DFT results

GFN1-xTB (tight binding) predicts that Ga5AlP4As2 (P3m1) has a single-crystal elastic constant C44 of 30.24 GPa, a VRH Poisson's ratio of 0.276, a Vickers hardness predicted by an empirical model of 4.588 GPa, a longitudinal sound velocity v_l (polycrystalline) of 5.103 km s⁻¹, a polycrystalline shear wave velocity of 2.841 km s⁻¹ and a Debye temperature from elastic wave velocities of 327.1 K. PET-OMat-S (machine-learned potential) gives BeAg2PbSe4 (I-4) a single-crystal elastic constant C44 of 21.35 GPa, a VRH Poisson's ratio of 0.352, a longitudinal sound velocity v_l (polycrystalline) of 3.382 km s⁻¹, a polycrystalline shear wave velocity of 1.617 km s⁻¹ and a Debye temperature from elastic wave velocities of 183.1 K. SevenNet-l3i5 (machine-learned potential) gives ordered Ca0.25Sr0.75S (P4/mmm) a single-crystal elastic constant C44 of 22.47 GPa, a VRH Poisson's ratio of 0.264, a longitudinal sound velocity v_l (polycrystalline) of 5.120 km s⁻¹, a polycrystalline shear wave velocity of 2.899 km s⁻¹ and a Debye temperature from elastic wave velocities of 320.7 K. PET-OMat-S (machine-learned potential) gives YNiGa (P63/mmc) a single-crystal elastic constant C44 of 36.21 GPa, a VRH Poisson's ratio of 0.341, a longitudinal sound velocity v_l (polycrystalline) of 4.468 km s⁻¹, a polycrystalline shear wave velocity of 2.196 km s⁻¹ and a Debye temperature from elastic wave velocities of 277.2 K. SevenNet-l3i5 (machine-learned potential) gives Cs2Sr2PBi (P4mm) a single-crystal elastic constant C44 of 0.77 GPa, a VRH Poisson's ratio of 0.411, a longitudinal sound velocity v_l (polycrystalline) of 2.309 km s⁻¹, a polycrystalline shear wave velocity of 0.897 km s⁻¹ and a Debye temperature from elastic wave velocities of 84.43 K. PET-OMAD-S (machine-learned potential) predicts that Ti2N2S (P-3m1) has a single-crystal elastic constant C44 of 105.8 GPa, a VRH Poisson's ratio of 0.285, a longitudinal sound velocity v_l (polycrystalline) of 8.216 km s⁻¹, a polycrystalline shear wave velocity of 4.506 km s⁻¹ and a Debye temperature from elastic wave velocities of 656.8 K. PET-OMAD-S (machine-learned potential) predicts that GaB2P2Sb (P3m1) has a single-crystal elastic constant C44 of 62.83 GPa, a VRH Poisson's ratio of 0.240, a Vickers hardness predicted by an empirical model of 10.04 GPa, a longitudinal sound velocity v_l (polycrystalline) of 6.459 km s⁻¹, a polycrystalline shear wave velocity of 3.778 km s⁻¹ and a Debye temperature from elastic wave velocities of 491.5 K. PET-OMAD-S (machine-learned potential) predicts that Hf4SiC3 (P63/mmc) has a single-crystal elastic constant C44 of 154.9 GPa, a VRH Poisson's ratio of 0.225, a longitudinal sound velocity v_l (polycrystalline) of 5.512 km s⁻¹, a polycrystalline shear wave velocity of 3.284 km s⁻¹ and a Debye temperature from elastic wave velocities of 451.2 K. DFT-PBEsol gives InGa3P3Sb (P3m1) a single-crystal elastic constant C44 of 30.70 GPa, a VRH Poisson's ratio of 0.272, a Vickers hardness predicted by an empirical model of 5.421 GPa, a longitudinal sound velocity v_l (polycrystalline) of 4.904 km s⁻¹, a polycrystalline shear wave velocity of 2.744 km s⁻¹ and a Debye temperature from elastic wave velocities of 317.7 K. PET-OMAD-S (machine-learned potential) gives V3Mo2Ru (P4/mmm) a single-crystal elastic constant C44 of 59.45 GPa, a VRH Poisson's ratio of 0.347, a longitudinal sound velocity v_l (polycrystalline) of 6.087 km s⁻¹, a polycrystalline shear wave velocity of 2.945 km s⁻¹ and a Debye temperature from elastic wave velocities of 411.9 K. PET-OMat-S+D3(BJ) (machine-learned potential) gives K3Ag3Sb2 (R-3m) a single-crystal elastic constant C44 of 9.01 GPa, a VRH Poisson's ratio of 0.316, a longitudinal sound velocity v_l (polycrystalline) of 2.757 km s⁻¹, a polycrystalline shear wave velocity of 1.431 km s⁻¹ and a Debye temperature from elastic wave velocities of 154.1 K. PET-OMAD-S (machine-learned potential) gives SrPdSb (P-6m2) a single-crystal elastic constant C44 of 25.32 GPa, a VRH Poisson's ratio of 0.333, a longitudinal sound velocity v_l (polycrystalline) of 3.496 km s⁻¹, a polycrystalline shear wave velocity of 1.751 km s⁻¹ and a Debye temperature from elastic wave velocities of 196.9 K. HSE03 predicts that FrOsF6 (R-3m) has a single-crystal elastic constant C44 of 2.97 GPa, a maximum spin magnetic moment on a single atom of 1.726 Bohr magnetons, a VRH Poisson's ratio of 0.308, a longitudinal sound velocity v_l (polycrystalline) of 1.834 km s⁻¹, a polycrystalline shear wave velocity of 0.966 km s⁻¹ and a Debye temperature from elastic wave velocities of 117.0 K. DFT-r2SCAN gives RhSn2 (Fm-3m) a single-crystal elastic constant C44 of 32.29 GPa, a VRH Poisson's ratio of 0.364, a longitudinal sound velocity v_l (polycrystalline) of 4.249 km s⁻¹, a polycrystalline shear wave velocity of 1.966 km s⁻¹ and a Debye temperature from elastic wave velocities of 237.6 K. DFT-PBEsol gives LiSc2BiO6 (R3) a single-crystal elastic constant C44 of 53.79 GPa, a VRH Poisson's ratio of 0.285, a longitudinal sound velocity v_l (polycrystalline) of 5.810 km s⁻¹, a polycrystalline shear wave velocity of 3.185 km s⁻¹ and a Debye temperature from elastic wave velocities of 461.4 K. PET-OMAD-S (machine-learned potential) gives ZrLiSi (P-6m2) a single-crystal elastic constant C44 of 78.53 GPa, a VRH Poisson's ratio of 0.199, a longitudinal sound velocity v_l (polycrystalline) of 6.542 km s⁻¹, a polycrystalline shear wave velocity of 4.011 km s⁻¹ and a Debye temperature from elastic wave velocities of 526.3 K. PET-MAD-S 1.6 (machine-learned potential) gives Y4ZrN5 (I4/m) a single-crystal elastic constant C44 of 129.3 GPa, a VRH Poisson's ratio of 0.180, a longitudinal sound velocity v_l (polycrystalline) of 7.450 km s⁻¹, a polycrystalline shear wave velocity of 4.653 km s⁻¹ and a Debye temperature from elastic wave velocities of 630.9 K. PET-OMat-S (machine-learned potential) gives TaWIr6 (P-6m2) a single-crystal elastic constant C44 of 158.4 GPa, a VRH Poisson's ratio of 0.261, a longitudinal sound velocity v_l (polycrystalline) of 5.226 km s⁻¹, a polycrystalline shear wave velocity of 2.974 km s⁻¹ and a Debye temperature from elastic wave velocities of 400.0 K. PET-OMAD-S (machine-learned potential) predicts that NaCuInGaTe4 (I-4) has a single-crystal elastic constant C44 of 7.66 GPa, a VRH Poisson's ratio of 0.397, a longitudinal sound velocity v_l (polycrystalline) of 3.023 km s⁻¹, a polycrystalline shear wave velocity of 1.249 km s⁻¹ and a Debye temperature from elastic wave velocities of 133.1 K. DFT-HSE06 predicts that TaFeNi2 (P4/mmm) (remark: doubtful: the cell isn't fully relaxed) has a single-crystal elastic constant C44 of 116.3 GPa and a maximum spin magnetic moment on a single atom of 2.748 Bohr magnetons. EAM (force field) predicts that Ta6PdAu (P4/mmm) has a single-crystal elastic constant C44 of 76.59 GPa and a VRH Poisson's ratio of 0.361. DFT-PBEsol gives BaY2O4 (Fd-3m) a single-crystal elastic constant C44 of 47.88 GPa, a VRH Poisson's ratio of 0.363, a longitudinal sound velocity v_l (polycrystalline) of 5.504 km s⁻¹, a polycrystalline shear wave velocity of 2.554 km s⁻¹ and a Debye temperature from elastic wave velocities of 331.4 K. DFT (LDA) predicts that HfRu2In (Fm-3m) has a single-crystal elastic constant C44 of 103.8 GPa, a VRH Poisson's ratio of 0.325, a longitudinal sound velocity v_l (polycrystalline) of 5.092 km s⁻¹, a polycrystalline shear wave velocity of 2.591 km s⁻¹ and a Debye temperature from elastic wave velocities of 343.8 K. PET-OMat-S (machine-learned potential) predicts that Hf2ZrV3N6 (P-62m) has a single-crystal elastic constant C44 of 157.3 GPa, a VRH Poisson's ratio of 0.221, a longitudinal sound velocity v_l (polycrystalline) of 7.619 km s⁻¹, a polycrystalline shear wave velocity of 4.561 km s⁻¹ and a Debye temperature from elastic wave velocities of 691.5 K. SevenNet-l3i5 (machine-learned potential) gives HgZn3STe3 (R3m) a single-crystal elastic constant C44 of 14.90 GPa, a VRH Poisson's ratio of 0.341, a longitudinal sound velocity v_l (polycrystalline) of 3.287 km s⁻¹, a polycrystalline shear wave velocity of 1.614 km s⁻¹ and a Debye temperature from elastic wave velocities of 175.8 K. PET-OMat-S (machine-learned potential) gives NiPdAu7 (P-31m) a single-crystal elastic constant C44 of 21.68 GPa, a VRH Poisson's ratio of 0.431, a longitudinal sound velocity v_l (polycrystalline) of 3.183 km s⁻¹, a polycrystalline shear wave velocity of 1.112 km s⁻¹ and a Debye temperature from elastic wave velocities of 146.7 K. SevenNet-0 (machine-learned potential) gives Co2AlGe (P4/mmm) a single-crystal elastic constant C44 of 69.84 GPa, a VRH Poisson's ratio of 0.378, a longitudinal sound velocity v_l (polycrystalline) of 5.820 km s⁻¹, a polycrystalline shear wave velocity of 2.577 km s⁻¹ and a Debye temperature from elastic wave velocities of 379.4 K. PET-OMAD-S (machine-learned potential) gives Cd3Hg2STe4 (R3m) a single-crystal elastic constant C44 of 10.94 GPa, a VRH Poisson's ratio of 0.363, a longitudinal sound velocity v_l (polycrystalline) of 2.997 km s⁻¹, a polycrystalline shear wave velocity of 1.390 km s⁻¹ and a Debye temperature from elastic wave velocities of 146.2 K. SevenNet-0 (machine-learned potential) predicts that Y2RuTe (R-3m) has a single-crystal elastic constant C44 of 25.76 GPa, a VRH Poisson's ratio of 0.364, a longitudinal sound velocity v_l (polycrystalline) of 3.522 km s⁻¹, a polycrystalline shear wave velocity of 1.627 km s⁻¹ and a Debye temperature from elastic wave velocities of 182.9 K. Stillinger-Weber (force field) predicts that Zn2Hg2SeTe3 (P3m1) has a single-crystal elastic constant C44 of 15.63 GPa, a VRH Poisson's ratio of 0.337, a longitudinal sound velocity v_l (polycrystalline) of 3.232 km s⁻¹, a polycrystalline shear wave velocity of 1.603 km s⁻¹ and a Debye temperature from elastic wave velocities of 173.2 K. SevenNet-0+D3(BJ) (machine-learned potential) predicts that KAgSnF6 (P312) has a single-crystal elastic constant C44 of 11.16 GPa, a VRH Poisson's ratio of 0.356, a longitudinal sound velocity v_l (polycrystalline) of 2.948 km s⁻¹, a polycrystalline shear wave velocity of 1.392 km s⁻¹ and a Debye temperature from elastic wave velocities of 177.3 K. PET-OMat-S (machine-learned potential) gives BaPdP (P-6m2) a single-crystal elastic constant C44 of 22.67 GPa, a VRH Poisson's ratio of 0.337, a longitudinal sound velocity v_l (polycrystalline) of 3.921 km s⁻¹, a polycrystalline shear wave velocity of 1.946 km s⁻¹ and a Debye temperature from elastic wave velocities of 222.7 K.